Formula & Space group & Theory & Remark & Result \\
\hline
Pd$_3$Se$_4$Y & Pm$\bar{3}$n, no. 223 & r2SCAN+rVV10 & - & net magnetic moment 0.00 μB/formula unit \\
MnCo4Te6 & R-3 & LDA & not the ground state & net magnetic moment 3.58 μB per formula unit \\
NiSc & Pm$\bar{3}$m, no. 221 & r2SCAN+rVV10 & - & total spin moment 0.00 μB/formula unit \\
AcNa$_3$O$_{12}$Os$_2$Si$_2$ & Pn$\bar{3}$, no. 201 & HSE06 & - & magnetic moment 0.00 μB/formula unit \\
Fe$_3$NaO$_5$ & Pnnm, no. 58 & r2SCAN+U & - & net moment per formula unit 0.00 μB \\
Eu$_6$FNSn$_2$ & Fm$\bar{3}$m, no. 225 & r2SCAN & - & magnetic moment 42.01 μB/formula unit \\
Sr4TcO6 & R-3c & r2SCAN & - & magnetic moment 0.00 μB/formula unit \\
C10H28Co2N2O18 & P-1 & r2SCAN+U+rVV10 & - & M$_{tot}$ per f.u. 0.00 μB \\
PdTh & Cmcm, no. 63 & r2SCAN & - & magnetic moment 0.00 μB/formula unit \\
silver sulfide (Ag$_2$S) & P2$_1$2$_1$2$_1$, no. 19 & r2SCAN+rVV10 & - & magnetic moment 0.00 μB/formula unit \\
HMnOBr & Cmc21 & PBEsol & - & magnetic moment per formula unit 0.00 μB \\
AlGe$_2$La$_2$ & Immm, no. 71 & r2SCAN+rVV10 & - & magnetic moment 0.61 μB per formula unit \\
Be$_3$SiZr$_2$ & P6/mmm, no. 191 & r2SCAN & - & magnetic moment 0.00 μB/formula unit \\
GaPu & I4/mmm, no. 139 & LDA & doubtful: it relaxed to a cell whose proportions differ from the given one's by over 8%; another spin order may be lower & magnetic moment 4.98 μB per formula unit \\
Mg2VO3 & C2/m & r2SCAN & - & magnetic moment 0.00 μB/formula unit \\
I$_3$Ni & R$\bar{3}$, no. 148 & r2SCAN+rVV10 & other calculations of this phase find no net moment & net magnetic moment 1.00 μB/formula unit \\